crystal, space group, method, remark, total spin moment [μB per formula unit]
MgB, P63/mmc, r²SCAN, -, 0.00
La2ScTiO6, P4/mmm, GGA-PBEsol, doubtful, 0.11
tetragonal MoO2, -, GGA-PBE, -, 1.96
MnBC, P-6m2, GGA-PBE, another spin order may be lower, 3.50
CdBe2O3, P61, r²SCAN, -, 0.00
VW4N5, I4/m, GGA-PBE, another spin order may be lower, 2.17
Cr2FeScO6, R3, LAK, not the ground state, 11.0
YPd2F8, C2/m, r²SCAN, -, 0.00
VIr3O6, R3, GGA-PBE, another spin order may be lower, 2.03
Cr2WV, Cmmm, r²SCAN, -, 0.00
Sn4Pd15Hf, P4/mmm, r2SCAN+rVV10, -, 0.00
Mn4Ni3Cu9, P4/mmm, r²SCAN, -, 0.00
pyrophanite (TiMnO3), -, HSEsol, in its own antiferromagnetic order, 0.00
TaMnC, I-4m2, r²SCAN, not the ground state, 2.48
ZrSrN2, R-3m, r²SCAN, -, 0.00
AcTa7O19, P1, HSE, -, 0.00
GaRu2O6, P321, r²SCAN, -, 0.00
Mg3Er, Pm-3m, GGA-PBEsol, 4f moments left out, 0.00
KP3O8, Pnma, r²SCAN, -, 0.00
Mg3ScLa2, P4/mmm, r²SCAN, -, 0.00
KPt4Sn2, I4/mcm, GGA-PBE, -, 0.00
TiSb12O20, I23, r²SCAN, -, 0.00
TaFeO4, Cmm2, HSE, not the ground state, 5.00
In2Ba3O5Se, P4/mmm, r²SCAN, -, 0.00